Calculated properties

Compound & Symmetry & Functional & Result \\
\hline
Cs2TlPu3O12 & C2/m & r²SCAN+U & electrons per atom (filled shells, Cs 5p) 5.9; band centre from the valence band top (filled shells, Cs 5p) -7.04 eV; electrons per atom (filled shells, Tl 6s) 0.9; band centre from the valence band top (filled shells, Tl 6s) -5.19 eV; electrons per atom (filled shells, Tl 6p) 0.6; band centre from the valence band top (filled shells, Tl 6p) -3.40 eV \\
C$_{20}$H$_{17}$NO$_2$ & P1 & r²SCAN+rVV10 & electrons per atom (filled shells, C 2p) 2.8; band centre from the valence band top (filled shells, C 2p) -5.49 eV; electrons per atom (filled shells, H 1s) 0.7; band centre from the valence band top (filled shells, H 1s) -5.81 eV; electrons per atom (filled shells, O 2p) 4.2; band centre from the valence band top (filled shells, O 2p) -5.88 eV \\
Sn$_3$PtY & Cmmm & r²SCAN & electrons per atom (filled shells, Y 4d) 2.1; band centre from the Fermi level (filled shells, Y 4d) -2.36 eV; electrons per atom (filled shells, Pt 5d) 9.1; band centre from the Fermi level (filled shells, Pt 5d) -4.26 eV; electrons per atom (filled shells, Sn 5s) 1.4; band centre from the Fermi level (filled shells, Sn 5s) -8.17 eV \\
ordered LaGa$_{2.5}$Al$_{1.5}$ & Ibam & r²SCAN & electrons per atom (filled shells, La 5d) 2.1; band centre from the Fermi level (filled shells, La 5d) -2.88 eV; electrons per atom (filled shells, La 4f) 0.2; band centre from the Fermi level (filled shells, La 4f) -1.49 eV; electrons per atom (filled shells, Ga 4s) 1.0; band centre from the Fermi level (filled shells, Ga 4s) -6.98 eV \\
Zn$_8$Au$_2$Ag & Immm & r²SCAN & electrons per atom (filled shells, Ag 4d) 9.8; band centre from the Fermi level (filled shells, Ag 4d) -5.78 eV; electrons per atom (filled shells, Au 5d) 9.8; band centre from the Fermi level (filled shells, Au 5d) -5.52 eV; electrons per atom (filled shells, Zn 3d) 10; band centre from the Fermi level (filled shells, Zn 3d) -7.86 eV \\
Zn$_2$Pd$_2$MgLa & P-3m1 & r²SCAN & electrons per atom (filled shells, Zn 3d) 10; band centre from the Fermi level (filled shells, Zn 3d) -7.41 eV \\
In$_2$Pt$_9$Fe & P4/mmm & r²SCAN & electrons per atom (filled shells, Fe 3d) 6.3; band centre from the Fermi level (filled shells, Fe 3d) -4.22 eV; electrons per atom (filled shells, Pt 5d) 9.0; band centre from the Fermi level (filled shells, Pt 5d) -3.30 eV; electrons per atom (filled shells, In 5s) 1.2; band centre from the Fermi level (filled shells, In 5s) -6.45 eV \\
Pt$_9$Si$_2$Sb & P4/mmm & r²SCAN & electrons per atom (filled shells, Pt 5d) 9.0; band centre from the Fermi level (filled shells, Pt 5d) -3.99 eV; electrons per atom (filled shells, Si 3p) 2.6; band centre from the Fermi level (filled shells, Si 3p) -6.08 eV; electrons per atom (filled shells, Sb 5s) 1.7; band centre from the Fermi level (filled shells, Sb 5s) -10.75 eV \\
C$_{28}$H$_{28}$O$_2$P$_2$ & P-1 & r²SCAN+rVV10 & electrons per atom (filled shells, C 2p) 3.0; band centre from the valence band top (filled shells, C 2p) -3.84 eV; electrons per atom (filled shells, H 1s) 0.7; band centre from the valence band top (filled shells, H 1s) -4.82 eV; electrons per atom (filled shells, P 3p) 1.9; band centre from the valence band top (filled shells, P 3p) -4.47 eV \\
KPtPaTe3 & Cmcm & r²SCAN+rVV10 & electrons per atom (filled shells, K 3p) 6.0; band centre from the valence band top (filled shells, K 3p) -14.78 eV; electrons per atom (filled shells, Pt 5d) 9.1; band centre from the valence band top (filled shells, Pt 5d) -3.06 eV; electrons per atom (filled shells, Pa 6d) 3.0; electrons per atom (filled shells, Pa 5f) 1.7 \\
Pt$_2$VNb & Cmmm & r²SCAN & electrons per atom (filled shells, Nb 4d) 4.3; band centre from the Fermi level (filled shells, Nb 4d) -2.81 eV; electrons per atom (filled shells, V 3d) 3.8; band centre from the Fermi level (filled shells, V 3d) -1.70 eV; electrons per atom (filled shells, Pt 5d) 8.8; band centre from the Fermi level (filled shells, Pt 5d) -4.23 eV \\
Nb$_4$CaO$_8$ & Cm & r²SCAN & electrons per atom (filled shells, Nb 4d) 3.0; band centre from the Fermi level (filled shells, Nb 4d) -5.41 eV; electrons per atom (filled shells, O 2p) 4.9; band centre from the Fermi level (filled shells, O 2p) -6.09 eV \\
NaCa4(BO3)3 & Ama2 & r²SCAN & electrons per atom (filled shells, B 2p) 1.1; band centre from the valence band top (filled shells, B 2p) -4.16 eV; electrons per atom (filled shells, O 2p) 5.1; band centre from the valence band top (filled shells, O 2p) -2.46 eV \\
kappa-gallia & - & r²SCAN & electrons per atom (filled shells, Ga 4s) 0.5; band centre from the valence band top (filled shells, Ga 4s) -5.67 eV; electrons per atom (filled shells, Ga 4p) 0.7; band centre from the valence band top (filled shells, Ga 4p) -3.47 eV; electrons per atom (filled shells, O 2p) 4.9; band centre from the valence band top (filled shells, O 2p) -2.41 eV \\
cubic perovskite VCsF$_3$ & - & r²SCAN+U & electrons per atom (filled shells, Cs 5p) 5.9; band centre from the valence band top (filled shells, Cs 5p) -7.98 eV; electrons per atom (filled shells, V 3d) 3.4; band centre from the valence band top (filled shells, V 3d) -0.64 eV; electrons per atom (filled shells, F 2p) 5.7; band centre from the valence band top (filled shells, F 2p) -5.34 eV \\
Ca2Zn3Al5 & P-4m2 & r²SCAN & electrons per atom (filled shells, Zn 3d) 10; band centre from the Fermi level (filled shells, Zn 3d) -7.45 eV; electrons per atom (filled shells, Al 3p) 2.7; band centre from the Fermi level (filled shells, Al 3p) -2.99 eV \\
GaY$_2$Ge & P2$_1$/m & r²SCAN & electrons per atom (filled shells, Ge 4s) 1.3; band centre from the Fermi level (filled shells, Ge 4s) -8.68 eV; electrons per atom (filled shells, Ge 4p) 3.0; band centre from the Fermi level (filled shells, Ge 4p) -2.57 eV \\
Fe$_2$KRbSe$_4$ & C2 & r²SCAN+rVV10 & electrons per atom (filled shells, Se 4p) 4.9; band centre from the valence band top (filled shells, Se 4p) -2.37 eV \\
PuCrCdO$_6$ & P-31c & r²SCAN+U & electrons per atom (filled shells, Cd 4d) 9.9; band centre from the valence band top (filled shells, Cd 4d) -7.21 eV; electrons per atom (filled shells, Cr 3d) 4.0; band centre from the valence band top (filled shells, Cr 3d) -2.59 eV; electrons per atom (filled shells, Pu 6d) 1.6; band centre from the valence band top (filled shells, Pu 6d) -4.62 eV \\
Au$_4$Pt$_3$La$_2$ & Fmmm & r²SCAN & electrons per atom (filled shells, La 5d) 2.2; band centre from the Fermi level (filled shells, La 5d) -3.45 eV; electrons per atom (filled shells, La 4f) 0.2; band centre from the Fermi level (filled shells, La 4f) -2.79 eV; electrons per atom (filled shells, Pt 5d) 9.0; band centre from the Fermi level (filled shells, Pt 5d) -3.27 eV \\
Mg8Ni2Pd & C2/m & r²SCAN & electrons per atom (filled shells, Ni 3d) 9.2; band centre from the Fermi level (filled shells, Ni 3d) -1.51 eV; electrons per atom (filled shells, Pd 4d) 9.7; band centre from the Fermi level (filled shells, Pd 4d) -3.13 eV \\
NaMoO2(AsO4) & Pca21 & r²SCAN & electrons per atom (filled shells, Mo 4d) 3.4; band centre from the valence band top (filled shells, Mo 4d) -3.91 eV; electrons per atom (filled shells, As 4s) 0.5; band centre from the valence band top (filled shells, As 4s) -8.44 eV; electrons per atom (filled shells, As 4p) 1.1; band centre from the valence band top (filled shells, As 4p) -4.59 eV \\
FeNi6Pd2 & C2/m & r²SCAN & electrons per atom (filled shells, Fe 3d) 6.5; band centre from the Fermi level (filled shells, Fe 3d) -3.65 eV; electrons per atom (filled shells, Ni 3d) 8.8; band centre from the Fermi level (filled shells, Ni 3d) -2.16 eV; electrons per atom (filled shells, Pd 4d) 9.3; band centre from the Fermi level (filled shells, Pd 4d) -3.70 eV \\
Ga$_9$Co$_3$Tm$_2$ & Cmcm & r²SCAN & electrons per atom (filled shells, Ga 4p) 2.2; band centre from the Fermi level (filled shells, Ga 4p) -3.82 eV \\